Calculations on CsNiFeF6 [Imma] with r²SCAN+U yield a formation energy relative to the convex hull of 0.0 meV per atom and a ρ_calc of 4.30 g/cm³.
Calculations on CoNb6As2 [P-62m] with r2SCAN meta-GGA yield a bare plasma frequency ωpl of 3.15 eV, a root mean square (RMS) electron velocity on the Fermi surface of 2.73 ×10⁵ m/s, a product of electrical resistivity ρ and carrier mean free path λ of 14.5 ×10⁻¹⁶ Ω m², a smallest principal plasma frequency of 3.01 eV, a maximum plasma frequency of 3.41 eV and a product of resistivity and electron mean free path along the most favourable axis of 11.8 ×10⁻¹⁶ Ω m².
Calculations on Ru2Sc3Si4 [C2/m] with r2SCAN meta-GGA yield a ΔEf of -0.87 eV/atom.
Calculations on V4SrCs2O12 [P4/mmm] with r2SCAN meta-GGA yield an avg. Bader charge (Cs) of 0.90 e, an avg. Bader charge (Sr) of 1.72 e, an avg. Bader charge (V) of 2.26 e and an avg. Bader charge (O) of -1.05 e.
Calculations on NbP2S8 [P-4n2] with r2SCAN meta-GGA yield an rms atomic displacement of niobium per Cartesian direction at 298 K of 0.123 angstrom, an rms atomic displacement of phosphorus per Cartesian direction at 298 K of 0.134 angstrom and an rms atomic displacement of sulfur per Cartesian direction at 298 K of 0.150 angstrom.
Calculations on Mo2C(101) on Ho(0001) with r²SCAN+rVV10 yield a work of separation per unit area of 3.99 J m-2, a shortest nearest-neighbour distance across the interface of 2.38 angstrom and a work function of the film minus that of the substrate of 0.92 eV.
Calculations on Ti2ZnMgO6 [R3] with r2SCAN meta-GGA (remark: signs depend on the cell's orientation) yield an e11 component of the piezoelectric stress tensor of 0.10 C/m2, an e14 component of the piezoelectric stress tensor of -0.13 C/m2, an e15 component of the piezoelectric stress tensor of -0.24 C/m2, an e22 component of the piezoelectric stress tensor of -0.07 C/m2, an e31 component of the piezoelectric stress tensor of -0.25 C/m2 and an e33 component of the piezoelectric stress tensor of -0.02 C/m2.
Calculations on Nb5N6(0001) on LiO(0001) with r²SCAN+rVV10 (remark: this method failed a lab check: work of separation) yield a work of separation per unit area of 4.51 J m-2.
Calculations on Mo4SrBa3O16 [P1] with r2SCAN meta-GGA yield a static dielectric constant ε0 of 9.5.
With r2SCAN meta-GGA, we obtain for B2NP [I-42d] (at 1.5 GPa) a lowest zone-centre optic mode frequency (negative when imaginary) of 412.9 cm⁻¹, an orientation-averaged phonon thermal conductivity at 300 K of 191.2 W/m-K, a lattice contribution to the thermal conductivity normal to the c axis at 300 K of 197.1 W/m-K, a c-axis lattice thermal conductivity at 300 K of 179.4 W/m-K and an isotropic average of the lattice thermal conductivity tensor at 300 K in the absence of isotopic disorder of 206.5 W/m-K.
With r²SCAN+rVV10, we obtain for PaPtRbS3 [Cmcm] a conduction-band density-of-states effective mass of 15 m0, an effective conduction band density of states (300 K) of 1.4e+21 cm⁻³, an energy distance from the lowest conduction band to the next of 0.00 eV, an effective mass of holes of 1.5 m0, a mdh* of 2.9 m0 and an effective valence band density of states (300 K) of 1.2e+20 cm⁻³.
Calculations on WMo2S6 [P3m1] with r²SCAN and r²SCAN+rVV10 (remark: signs depend on the cell's orientation) yield a r22^el of 0.13 pm/V, a r51^el of -0.05 pm/V, a r13^el of -0.02 pm/V and a r33^el of 0.01 pm/V.
Calculations on Be2Ag2F7 [C2/m] with HSE06 hybrid DFT yield a max. abs. magnetic moment per Ag atom (within atomic spheres) of 0.34 μB.
Calculations on Cu2CaSr3Sb2 [P-4m2] with WC yield a calculated Eg of 0.24 eV.
With r²SCAN+rVV10, we obtain for C10H12CuN2O8S2 [P2_1/c] a hole effective mass parallel to the layers of 6.6 m0, a mdh* of 6.5 m0, an effective valence band density of states (300 K) of 4.2e+20 cm⁻³, a ΔE to next VB (same spin) of 0.00 eV and an energy spacing ΔE between the α- and β-spin valence-band tops of 0.07 eV.
Calculations on holes in Ga2CaO4 [Ama2] with r²SCAN with spin–orbit coupling yield a S at carrier concentration 1e+18 cm⁻³ and T = 600 K of 656 μV K⁻¹, a S at carrier concentration 1e+19 cm⁻³ and T = 600 K of 458 μV K⁻¹, a S at carrier concentration 1e+20 cm⁻³ and T = 600 K of 265 μV K⁻¹ and a S at carrier concentration 1e+21 cm⁻³ and T = 600 K of 103 μV K⁻¹.